r2SCAN meta-GGA predicts that a (10-10) slab of holmium hydroxide (Ho(OH)<sub>3</sub>) in No. 176 (O-terminated, with 2 H beneath, from the bulk band edges) (remark: 4f levels left out) has an E<sub>vac</sub> − E<sub>VBM</sub> of 5.78 eV.